First-principles data

compound & symmetry & functional & unscreened plasma frequency [eV] & √⟨v_F²⟩ [×10⁵ m/s] & ρλ [×10⁻¹⁶ Ω m²] & minimum unscreened plasma frequency [eV] & maximum plasma frequency [eV] & resistivity × MFP along the best axis [×10⁻¹⁶ Ω m²] \\
\hline
rhombohedral La2HfFe9 & R-3m & r2SCAN meta-GGA & 3.19 & 2.78 & 15.3 & 3.02 & 3.27 & 13.3 \\
tetragonal Ta2NbRu & P4/mmm & r2SCAN meta-GGA & 5.45 & 6.98 & 12.3 & 4.51 & 5.87 & 10.7 \\
monoclinic LaCu11Al & C2/m & r2SCAN meta-GGA & 4.27 & 5.35 & 15.5 & 3.52 & 4.72 & 13.1 \\
SrMgCuGe2 & I-4m2 & r2SCAN meta-GGA & 4.31 & 7.97 & 21.5 & 3.82 & 4.54 & 20.0 \\
Ca2NiSn8 & P4/mmm & r2SCAN meta-GGA & 4.53 & 7.00 & 18.2 & 4.48 & 4.62 & 17.1 \\
monoclinic MnNi6Rh2 & C2/m & r2SCAN meta-GGA & 4.23 & 2.84 & 10.4 & 3.76 & 4.47 & 9.24 \\
orthorhombic CaMgIn & Pnma & r2SCAN meta-GGA & 3.45 & 4.56 & 20.5 & 3.14 & 3.94 & 16.3 \\
orthorhombic Y4C2F & Imma & r2SCAN meta-GGA & 2.85 & 3.82 & 23.8 & 2.57 & 3.31 & 17.6 \\
Sc5Ni4Si6 & Immm & r2SCAN meta-GGA & 1.96 & 2.86 & 41.6 & 1.28 & 2.65 & 25.1 \\
monoclinic La5Cu2Ga5 & C2/m & r2SCAN meta-GGA & 2.54 & 2.84 & 23.1 & 1.82 & 3.21 & 15.1 \\
hexagonal VFeB4 & P6/mmm & r2SCAN meta-GGA & 1.71 & 2.51 & 47.1 & 1.03 & 1.96 & 36.8 \\
monoclinic MoRu2 & C2/m & r2SCAN meta-GGA & 5.55 & 4.74 & 8.12 & 4.98 & 6.33 & 6.41 \\